Simulation summary

r²SCAN gives Sc2Ir5GaB2 (P4/mbm) an imaginary part of the interband dielectric function at 0.5 eV of 24, an imaginary part of the interband dielectric function at 0.75 eV of 17, an imaginary part of the interband dielectric function at 1 eV of 16, an imaginary part of the interband dielectric function at 1.25 eV of 20, an imaginary part of the interband dielectric function at 1.5 eV of 19 and an imaginary part of the interband dielectric function at 2 eV of 19.
r²SCAN gives YMgNi2Ge2 (P-3m1) an elastic modulus c11 of 227 GPa, an elastic modulus c12 of 86.0 GPa, an elastic modulus c13 of 58.1 GPa, an elastic modulus c33 of 168 GPa, an elastic modulus c44 of 55.9 GPa and an elastic modulus c14 of 20.8 GPa.
r2SCAN with spin–orbit coupling gives holes in Al2Ge2O7 (P21/c) a Seebeck coefficient (1e+18 cm⁻³ doping, 900 K) of 856 uV/K, a Seebeck coefficient (1e+19 cm⁻³ doping, 900 K) of 658 uV/K, a Seebeck coefficient (1e+20 cm⁻³ doping, 900 K) of 460 uV/K and a Seebeck coefficient (1e+21 cm⁻³ doping, 900 K) of 262 uV/K.
PBE0 predicts that a pair made of a missing O atom and a missing Zr atom in monoclinic ZrO2 (P21/c) has a triple acceptor level (−2/−3) above Ev of 5.35 eV.